r2SCAN+rVV10 run on CrPHS (R3m, no. 160) finished: field gradient Vzz (H) = 1.61 ×10²¹ V/m², field gradient's asymmetry (H) = 0.00, quadrupole coupling size (H) = 0.111 MHz, highest NQR line (H) = 0.084 MHz, field gradient Vzz (S) = -4.16 ×10²¹ V/m², field gradient's asymmetry (S) = 0.00
r2SCAN+U run on barium iron indium oxide (Ba2FeInO6) (P4/mmm, no. 123) finished: field gradient Vzz (Ba) = -1.40 ×10²¹ V/m², field gradient's asymmetry (Ba) = 0.00, quadrupole coupling size (Ba) = 7.97 MHz, highest NQR line (Ba) = 3.98 MHz, field gradient Vzz (Fe) = -11.3 ×10²¹ V/m², field gradient's asymmetry (Fe) = 0.00
r2SCAN+rVV10 run on CsKSeS (P3m1) finished: field gradient Vzz (Cs) = -2.58 ×10²¹ V/m², field gradient's asymmetry (Cs) = 0.00, quadrupole coupling size (Cs) = 0.214 MHz, highest NQR line (Cs) = 0.046 MHz, field gradient Vzz (K) = 0.87 ×10²¹ V/m², field gradient's asymmetry (K) = 0.00
DFT (r2SCAN) run on MgZr2Rh4Zn (R-3m) finished: field gradient Vzz (Mg) = 0.01 ×10²¹ V/m², field gradient Vzz (Zr) = 0.10 ×10²¹ V/m², field gradient's asymmetry (Zr) = 0.00, quadrupole coupling size (Zr) = 0.437 MHz, highest NQR line (Zr) = 0.131 MHz, field gradient Vzz (Zn) = -0.07 ×10²¹ V/m²
DFT (r2SCAN) run on Ba2Pt6GeSi (C2/m) finished: field gradient Vzz (Ba) = -4.91 ×10²¹ V/m², field gradient's asymmetry (Ba) = 0.95, quadrupole coupling size (Ba) = 28.0 MHz, highest NQR line (Ba) = 16.0 MHz, field gradient Vzz (Ge) = -8.20 ×10²¹ V/m², field gradient's asymmetry (Ge) = 0.21
r2SCAN+U run on V(OH)F (P212121, no. 19) finished: field gradient Vzz (V) = -3.45 ×10²¹ V/m², field gradient's asymmetry (V) = 0.90, quadrupole coupling size (V) = 4.34 MHz, highest NQR line (V) = 0.850 MHz, field gradient Vzz (O) = 10.1 ×10²¹ V/m², field gradient's asymmetry (O) = 0.22
DFT (r2SCAN) run on intermetallic Sr4PdGa (C2/c, no. 15) finished: field gradient Vzz (Pd) = 4.73 ×10²¹ V/m², field gradient's asymmetry (Pd) = 0.93, quadrupole coupling size (Pd) = 75.5 MHz, highest NQR line (Pd) = 20.2 MHz, field gradient Vzz (Ga) = 5.91 ×10²¹ V/m², field gradient's asymmetry (Ga) = 0.14
r2SCAN+rVV10 run on C26H20B2Cl2N4O4 (P-1) finished: field gradient Vzz (B) = 3.02 ×10²¹ V/m², field gradient's asymmetry (B) = 0.39, quadrupole coupling size (B) = 2.96 MHz, highest NQR line (B) = 1.52 MHz, field gradient Vzz (Cl) = 33.6 ×10²¹ V/m², field gradient's asymmetry (Cl) = 0.13
DFT (r2SCAN) run on intermetallic Zn2Ga2Al3 (P-1, no. 2) finished: field gradient Vzz (Zn) = 1.68 ×10²¹ V/m², field gradient's asymmetry (Zn) = 0.07, quadrupole coupling size (Zn) = 4.96 MHz, highest NQR line (Zn) = 1.49 MHz, field gradient Vzz (Ga) = -1.45 ×10²¹ V/m², field gradient's asymmetry (Ga) = 0.95
r2SCAN+rVV10 run on C9H15F3O3 (P63, no. 173) finished: field gradient Vzz (O) = -19.1 ×10²¹ V/m², field gradient's asymmetry (O) = 0.94, quadrupole coupling size (O) = 11.8 MHz, highest NQR line (O) = 3.16 MHz, field gradient Vzz (F) = 27.9 ×10²¹ V/m², field gradient's asymmetry (F) = 0.01
DFT (r2SCAN) run on manganese hexacyanoosmate(II) (Mn2Os(CN)6) (P-31m, no. 162) finished: field gradient Vzz (N) = -4.88 ×10²¹ V/m², field gradient's asymmetry (N) = 0.00, quadrupole coupling size (N) = 2.41 MHz, highest NQR line (N) = 1.81 MHz
DFT (r2SCAN) run on manganese bismuth antimonide (Mn4BiSb3) (Pmm2, no. 25) finished: field gradient Vzz (Bi) = 10.8 ×10²¹ V/m², field gradient's asymmetry (Bi) = 0.07, quadrupole coupling size (Bi) = 111 MHz, highest NQR line (Bi) = 18.4 MHz
DFT (r2SCAN) run on iron rhodium zinc silicide (FeRh4Zn2Si) (P4/mmm, no. 123) finished: field gradient Vzz (Fe) = 1.27 ×10²¹ V/m², field gradient's asymmetry (Fe) = 0.00, field gradient Vzz (Rh) = 1.15 ×10²¹ V/m², field gradient's asymmetry (Rh) = 0.24, field gradient Vzz (Si) = 0.06 ×10²¹ V/m², field gradient's asymmetry (Si) = 0.00
DFT (r2SCAN) run on CoAl2 (P4/mmm) finished: field gradient Vzz (Co) = -2.74 ×10²¹ V/m², field gradient's asymmetry (Co) = 0.00, quadrupole coupling size (Co) = 27.8 MHz, highest NQR line (Co) = 5.97 MHz, field gradient Vzz (Al) = 5.84 ×10²¹ V/m², field gradient's asymmetry (Al) = 0.47
DFT (r2SCAN) run on intermetallic TaVNiPt (Pmmm, no. 47) finished: field gradient Vzz (V) = 2.89 ×10²¹ V/m², field gradient's asymmetry (V) = 0.43
DFT (r2SCAN) run on Mg2Hg2OF6 (Fd-3m) finished: field gradient Vzz (Mg) = 0.48 ×10²¹ V/m², field gradient's asymmetry (Mg) = 0.00, quadrupole coupling size (Mg) = 2.31 MHz, highest NQR line (Mg) = 0.692 MHz, field gradient Vzz (O) = 0.00 ×10²¹ V/m², field gradient Vzz (F) = -1.41 ×10²¹ V/m²
DFT (r2SCAN) run on scandium zirconium gallium nitride (Sc2ZrGaN) (P4/mmm, no. 123) finished: field gradient Vzz (N) = -0.50 ×10²¹ V/m², field gradient's asymmetry (N) = 0.00, quadrupole coupling size (N) = 0.249 MHz, highest NQR line (N) = 0.187 MHz
DFT (r2SCAN) run on intermetallic CoNi2Pt (Pmm2, no. 25) finished: field gradient Vzz (Co) = -4.18 ×10²¹ V/m², quadrupole coupling size (Co) = 42.4 MHz, highest NQR line (Co) = 9.07 MHz
DFT (r2SCAN) run on intermetallic Ti5FeRh4 (P4/mmm, no. 123) finished: field gradient Vzz (Fe) = 2.65 ×10²¹ V/m², field gradient's asymmetry (Fe) = 0.00
DFT (r2SCAN) run on Sc3Zr4TaN8 (R-3m) finished: field gradient Vzz (Sc) = 0.25 ×10²¹ V/m², field gradient's asymmetry (Sc) = 0.70, quadrupole coupling size (Sc) = 1.33 MHz, highest NQR line (Sc) = 0.271 MHz, field gradient Vzz (Ta) = 2.72 ×10²¹ V/m², field gradient's asymmetry (Ta) = 0.00
r2SCAN+rVV10 run on LaAtBr (Cmcm, no. 63) finished: field gradient Vzz (Br) = -3.93 ×10²¹ V/m², field gradient's asymmetry (Br) = 0.01, quadrupole coupling size (Br) = 29.4 MHz, highest NQR line (Br) = 14.7 MHz
DFT (r2SCAN) run on lithium scandium uranium selenide (Li3Sc2USe6) (C2/m, no. 12) finished: field gradient Vzz (Sc) = -0.172 ×10²¹ V/m², field gradient's asymmetry (Sc) = 0.61, quadrupole coupling size (Sc) = 0.915 MHz, highest NQR line (Sc) = 0.188 MHz
DFT (r2SCAN) run on CaYPd2P2 (P-3m1) finished: field gradient Vzz (P) = -3.28 ×10²¹ V/m², field gradient's asymmetry (P) = 0.00
DFT (r2SCAN) run on lithium silver iridium fluoride (LiAgIrF6) (C2/c, no. 15) finished: field gradient Vzz (Li) = 0.037 ×10²¹ V/m², quadrupole coupling size (Li) = 0.035 MHz, highest NQR line (Li) = 0.019 MHz, field gradient Vzz (Ag) = -3.95 ×10²¹ V/m², field gradient's asymmetry (Ag) = 0.74